| Compound | Space group | System | Method | Remark | Result |
|---|---|---|---|---|---|
| tetragonal Al₂MnTi₅ | I4/mmm | - | r²SCAN | - | formation enthalpy -0.23 eV/atom |
| orthorhombic In₃Pt₂Ba₃ | Cmcm | - | r²SCAN | - | average Ba Bader charge 1.18 e; average Pt Bader charge -1.46 e; average In Bader charge -0.21 e |
| cubic UHg₂TlF₆ | Fm3̄m | - | r2SCAN+U | - | saturation magnetization 0.049 T |
| Fe3(PO4)2·8H2O | C2/m | (22-1) surface, ending in 2 H (out of FePOH2) over H, O2H (out of O3H2), O (out of OH), H (out of OH), OH (out of O3H2), FePO (out of FePOH2) and OH2, from the bulk band edges | r2SCAN+U+rVV10 | - | surface ionization energy 4.63 eV |
| ZrNi4Au4 | I4/mmm | - | LDA | - | DOS within ~0.2 eV of EF 0.538 states/eV per atom |
| cubic ZnPd₁₂La₄ | Im3̄m | - | r²SCAN | - | position of the reflectivity dip 700 nm; reflectance at the dip minimum 44 % |
| triclinic VNb₄MgO₁₂ | P1 | - | r2SCAN+U | - | Mg-site Vzz 1.67 ×10²¹ V/m²; Mg-site field-gradient asymmetry parameter 0.51; Mg quadrupolar coupling constant CQ (absolute value) 8.03 MHz; highest NQR transition frequency for Mg 2.30 MHz; V-site Vzz 2.41 ×10²¹ V/m²; V-site field-gradient asymmetry parameter 0.35 |
| Sc4Zr2Al2ON | I4/mmm | - | PET-OMat-S (machine-learned potential) | without LO-TO splitting | highest Γ-point phonon frequency 544 1/cm |
| rhombohedral YCaPTe | R3m | - | MACE-MPA-0 (machine-learned potential) | - | Voigt–Reuss–Hill shear modulus 36.51 GPa; E_Hill 88.86 GPa; C11 104.6 GPa; C12 28.70 GPa; C13 30.42 GPa; C33 84.54 GPa |
| monoclinic Pt₃Sr₂O₈ | C2/m | electrons | HSE06 + SOC | - | thermopower S with 1e+18 carriers/cm³ at 900 K -768 μV/K; thermopower S with 1e+19 carriers/cm³ at 900 K -569 μV/K; thermopower S with 1e+20 carriers/cm³ at 900 K -371 μV/K; thermopower S with 1e+21 carriers/cm³ at 900 K -172 μV/K |
| tetragonal AlMnCoO₄ | P4₁22 | - | r2SCAN+U | - | calculated VBM–CBM gap 0.58 eV |
| monoclinic C₄H₁₀CdN₆OS₂ | P2/c | - | HSE | - | calculated VBM–CBM gap 4.88 eV |
| Hf on AlGaAs2(001) | - | - | r2SCAN with HSE06 band edges | this method failed a lab check: a barrier's change between two contacts on one III–V crystal; this method failed a lab check: a barrier's change between two nitrides or other such compounds on Si or Ge | n-SBH 0.65 eV; p-SBH 1.09 eV |
| orthorhombic FeMn₂Si | Pmmm | - | r²SCAN | - | ρ 6.63 g/cc |
| cubic IrMg₃Ba | Pm3̄m | - | r²SCAN | - | second-order elastic constant C11 107 GPa; second-order elastic constant C12 19.8 GPa; second-order elastic constant C44 11.1 GPa |
| tetragonal Ga₂CuTe₄ | P4̄2m | - | r2SCAN+rVV10 | - | partial DOS of Cu 3d states at EF per eV and Cu atom 0.46; partial DOS of Ga 4s states at EF per eV and Ga atom 0.011; partial DOS of Ga 4p states at EF per eV and Ga atom 0.050; partial DOS of Te 5s states at EF per eV and Te atom 0.010; partial DOS of Te 5p states at EF per eV and Te atom 0.69 |
| rhombohedral Sr₆YAlB₆O₁₈ | R3̄ | holes | HSE06 + SOC | The holes are so heavy that they may hop rather than move in bands, which the calculation assumes | maximum PF/τ at 300 K 4.7 ×10¹⁰ W/(m K² s); maximum PF/τ at 600 K 5.1 ×10¹⁰ W/(m K² s); maximum PF/τ at 900 K 4.9 ×10¹⁰ W/(m K² s) |
| tetragonal Hf₃Po₂ | I4/mmm | - | r2SCAN+rVV10 | - | Re εr at 633 nm wavelength 9.7; imaginary part of the dielectric constant at a wavelength of 633 nm 10 |
| orthorhombic CuPS (010) surface | Pnma | 5.3 Å film | r2SCAN+rVV10 | - | surface ionization energy 5.06 eV |
| cubic GaCoRuTa | F4̄3m | +2% biaxial strain in the (111) plane, other dimensions held | GGA-PBEsol | - | M_orb for the most magnetic atomic species 0.041 Bohr magnetons; strain energy per atom 17.30 meV atom⁻¹; average of the two in-plane principal stresses (tension taken as positive) 10.01 GPa |
| orthorhombic tritin tetroxide | Pbam | at 600 K | r²SCAN | - | phonon frequency below which 50% of the heat is carried for a grain size of 100 nm 63 1/cm; phonon frequency below which 90% of the heat is carried for a grain size of 100 nm 241 1/cm |
| Au3NbTe4 | P-43m | holes | HSE06 + SOC | - | thermopower S with 1e+18 carriers/cm³ at 900 K 584 μV/K; thermopower S with 1e+19 carriers/cm³ at 900 K 389 μV/K; thermopower S with 1e+20 carriers/cm³ at 900 K 210 μV/K; thermopower S with 1e+21 carriers/cm³ at 900 K 109 μV/K |
| cubic copper tantalum telluride | P4̄3m | Te monovacancy (VTe) | r2SCAN+rVV10 with HSE06 band edges | - | (+/0) CTL above the VBM 0.48 eV; (+/0) CTL below the CBM 1.23 eV; (0/-) CTL above the VBM 1.42 eV; (0/-) CTL below the CBM 0.30 eV |
| Zr3TiTe12 | Cm | - | LDA | doubtful: it includes the strain energy of another functional's geometry | formation enthalpy -0.67 eV/atom |